Calculated properties

Formula & Symmetry & Case & Theory & Remark & Result & lab value \\
\hline
Hf2NbAl & P4/mmm & - & PBEsol+DMFT & - & electronic heat capacity coefficient γ 15.096 mJ/(mol K²) & - \\
RhPtNiGa & F-43m & (110) surface, 8.4 Å film & PBEsol+DMFT & - & electronic heat capacity coefficient γ 31.140 mJ/(mol K²) & - \\
monoclinic HfTaNiP & P21/m, no. 11 & - & r2SCAN meta-GGA & - & energy above hull 43 meV/atom; cohesive energy 6.48 eV/atom; states at Fermi level 0.63 per eV per atom; unenhanced Sommerfeld coefficient 5.92 mJ/(mol K²); density 12.35 g/cm³; formation energy with spin-orbit coupling -0.890 eV/atom & - \\
orthorhombic SrSn5 & Immm, no. 71 & - & r2SCAN meta-GGA & - & energy above hull 70 meV/atom; cohesive energy 3.25 eV/atom; states at Fermi level 0.40 per eV per atom; unenhanced Sommerfeld coefficient 5.64 mJ/(mol K²); density 6.37 g/cm³; formation energy with spin-orbit coupling -0.233 eV/atom & - \\
orthorhombic LaY2Cu4Ge4 & Immm, no. 71 & - & r2SCAN meta-GGA & - & energy above hull 26 meV/atom; cohesive energy 4.60 eV/atom; states at Fermi level 0.21 per eV per atom; unenhanced Sommerfeld coefficient 5.6 mJ/(mol K²); density 7.12 g/cm³ & - \\
Sc2HCl3 & C2/m & - & r2SCAN+rVV10 & - & energy above hull 82 meV/atom; cohesive energy 4.32 eV/atom; states at Fermi level 0.27 per eV per atom; unenhanced Sommerfeld coefficient 3.78 mJ/(mol K²); density 2.71 g/cm³ & - \\
CeYSbI2 & P3m1 & - & r2SCAN+rVV10 & - & energy above hull 2 meV/atom; cohesive energy 4.39 eV/atom; states at Fermi level 0.46 per eV per atom; unenhanced Sommerfeld coefficient 5.45 mJ/(mol K²); density 5.52 g/cm³; formation energy with spin-orbit coupling -1.502 eV/atom & - \\
tetragonal Ti2WCo & P4/mmm, no. 123 & - & r2SCAN meta-GGA & - & energy above hull 79 meV/atom; cohesive energy 5.67 eV/atom; states at Fermi level 0.67 per eV per atom; unenhanced Sommerfeld coefficient 6.32 mJ/(mol K²); density 9.60 g/cm³; formation energy with spin-orbit coupling -0.147 eV/atom & - \\
orthorhombic Zr6Co2Zn & Immm, no. 71 & - & r2SCAN meta-GGA & - & energy above hull 75 meV/atom; cohesive energy 5.15 eV/atom; states at Fermi level 0.99 per eV per atom; unenhanced Sommerfeld coefficient 20.97 mJ/(mol K²); density 6.92 g/cm³ & - \\
TeO3 & R-3c & at 4 GPa & PET-OMAD-S (machine-learned potential) & - & entropy at 298.15 K 68.72 J/(mol K) & TeO3 (R-3c) at ambient pressure: standard entropy = 63.48 J/(mol K) (298 K) \\
ZrCu5Al7 & Imm2 & - & r2SCAN meta-GGA & - & energy above hull 2 meV/atom; cohesive energy 4.22 eV/atom; states at Fermi level 0.22 per eV per atom; unenhanced Sommerfeld coefficient 6.8 mJ/(mol K²); density 5.40 g/cm³ & - \\
cubic La7Bi & Fm-3m, no. 225 & - & r2SCAN meta-GGA & - & energy above hull 66 meV/atom; cohesive energy 4.00 eV/atom; states at Fermi level 0.98 per eV per atom; unenhanced Sommerfeld coefficient 18.56 mJ/(mol K²); density 7.18 g/cm³; formation energy with spin-orbit coupling -0.265 eV/atom & - \\
CaY2Pt9 & R-3m & - & r2SCAN meta-GGA & - & energy above hull 46 meV/atom; cohesive energy 6.05 eV/atom; states at Fermi level 0.75 per eV per atom; unenhanced Sommerfeld coefficient 21.2 mJ/(mol K²); density 14.85 g/cm³; formation energy with spin-orbit coupling -0.912 eV/atom & - \\
TaNi4Cu & F-43m & - & r2SCAN meta-GGA & - & energy above hull 40 meV/atom; cohesive energy 5.26 eV/atom; states at Fermi level 0.62 per eV per atom; unenhanced Sommerfeld coefficient 8.82 mJ/(mol K²); density 11.31 g/cm³; formation energy with spin-orbit coupling -0.187 eV/atom & - \\
MgHfO3 & R3c & - & r2SCAN meta-GGA & - & lowest optical phonon at the zone centre (negative if imaginary) 162.5 cm⁻¹; mean linear thermal expansion coefficient at 300 K 6.877 10⁻⁶/K; mean Grüneisen parameter at 300 K 1.318; heat capacity at constant pressure at 300 K 94.90 J/(mol K); entropy at 298.15 K 86.00 J/(mol K) & - \\
monoclinic Cs4PaO2(CO3)3 & C2/c, no. 15 & - & r2SCAN meta-GGA & - & isochoric heat capacity (50 K) 146 J/(mol K); isochoric heat capacity (100 K) 236 J/(mol K); isochoric heat capacity (200 K) 300 J/(mol K); isochoric heat capacity (298 K) 340 J/(mol K); isochoric heat capacity (600 K) 412 J/(mol K); isochoric heat capacity (1000 K) 446 J/(mol K) & - \\
orthorhombic VRuRhPt & Pmmm, no. 47 & - & r2SCAN meta-GGA & - & energy above hull 4 meV/atom; cohesive energy 5.93 eV/atom; states at Fermi level 0.48 per eV per atom; unenhanced Sommerfeld coefficient 4.52 mJ/(mol K²); density 13.58 g/cm³; formation energy with spin-orbit coupling -0.406 eV/atom & - \\
trigonal MoVS2Se2 & P3m1, no. 156 & at 1 GPa & PBEsol+DMFT & - & electronic heat capacity coefficient γ 13.614 mJ/(mol K²) & - \\
hexagonal Ti3C2As & P63/mmc, no. 194 & - & r2SCAN meta-GGA & - & energy above hull 0.0 meV/atom; cohesive energy 6.37 eV/atom; states at Fermi level 0.57 per eV per atom; unenhanced Sommerfeld coefficient 8.10 mJ/(mol K²); density 5.51 g/cm³ & - \\
Ba3FeRhO6 & R-3c & - & r2SCAN+U & - & isochoric heat capacity (50 K) 50 J/(mol K); isochoric heat capacity (100 K) 116 J/(mol K); isochoric heat capacity (200 K) 195 J/(mol K); isochoric heat capacity (298 K) 231 J/(mol K); isochoric heat capacity (600 K) 262 J/(mol K); isochoric heat capacity (1000 K) 270 J/(mol K) & - \\
orthorhombic Ca6PdPt5 & Cmmm, no. 65 & - & r2SCAN meta-GGA & - & energy above hull 39 meV/atom; cohesive energy 4.64 eV/atom; states at Fermi level 0.22 per eV per atom; unenhanced Sommerfeld coefficient 6.2 mJ/(mol K²); density 8.75 g/cm³; formation energy with spin-orbit coupling -0.830 eV/atom & - \\
orthorhombic CrNbO4 & Pnc2, no. 30 & - & a learned potential, harmonic, at constant volume, on a structure that the potential relaxed and DFT didn't & - & harmonic heat capacity at 298 K by a learned potential 107.4 J/(mol K) & - \\
ZrAl2Ge & I4/mmm & - & r2SCAN meta-GGA & - & lowest optical phonon at the zone centre (negative if imaginary) 79.05 cm⁻¹; mean linear thermal expansion coefficient at 300 K 11.22 10⁻⁶/K; thermal expansion coefficient across the c axis at 300 K 9.201 10⁻⁶/K; thermal expansion coefficient along the c axis at 300 K 15.27 10⁻⁶/K; mean Grüneisen parameter at 300 K 1.709; heat capacity at constant pressure at 300 K 93.96 J/(mol K) & - \\
tetragonal VNi2Cu & P4/mmm, no. 123 & - & r2SCAN meta-GGA & - & energy above hull 90 meV/atom; cohesive energy 4.55 eV/atom; states at Fermi level 0.93 per eV per atom; unenhanced Sommerfeld coefficient 8.72 mJ/(mol K²); density 8.55 g/cm³ & - \\
amorphous C at 2.484 g/cm³ & - & - & r2SCAN+rVV10 & a learned potential made the glass & vibrational entropy at 300 K 0.624 k_B per atom; zero-point energy 166 meV/atom & - \\
tetragonal Ca2In9Sn & P4/mmm, no. 123 & - & r2SCAN meta-GGA & - & cohesive energy 2.66 eV/atom; states at Fermi level 0.41 per eV per atom; unenhanced Sommerfeld coefficient 11.6 mJ/(mol K²); density 6.52 g/cm³; formation energy with spin-orbit coupling -0.242 eV/atom & - \\
amorphous Hf10Te90 oxide & - & - & r2SCAN+rVV10 & a learned potential made the glass & vibrational entropy at 300 K 2.89 k_B per atom; zero-point energy 61.8 meV/atom & - \\
rhombohedral NaSn2Sb2 & R-3m, no. 166 & - & r2SCAN+rVV10 & - & energy above hull 6 meV/atom; cohesive energy 2.93 eV/atom; states at Fermi level 0.45 per eV per atom; unenhanced Sommerfeld coefficient 5.35 mJ/(mol K²); density 5.54 g/cm³; formation energy with spin-orbit coupling -0.201 eV/atom & - \\
Ti4C2SbTe & P-6m2 & - & r2SCAN meta-GGA & - & energy above hull 63 meV/atom; cohesive energy 5.64 eV/atom; states at Fermi level 0.51 per eV per atom; unenhanced Sommerfeld coefficient 9.68 mJ/(mol K²); density 6.42 g/cm³; formation energy with spin-orbit coupling -0.793 eV/atom & - \\
cubic LaPd3Se4 & Pm-3n, no. 223 & - & r2SCAN, quasi-harmonic to first order, at constant pressure, with the electrons' part, if any & - & heat capacity at constant pressure at 300 K by r2SCAN 195.2 J/(mol K) & - \\
monoclinic Fe2S3N & C2/m, no. 12 & 50% unlike-species pairs, C2/m ordering & PBEsol+DMFT & - & electronic heat capacity coefficient γ 10.440 mJ/(mol K²) & - \\
Sc2Bi & I4/mmm & - & r2SCAN meta-GGA & - & energy above hull 29 meV/atom; cohesive energy 4.08 eV/atom; states at Fermi level 0.70 per eV per atom; unenhanced Sommerfeld coefficient 4.98 mJ/(mol K²); density 6.66 g/cm³; formation energy with spin-orbit coupling -0.598 eV/atom & - \\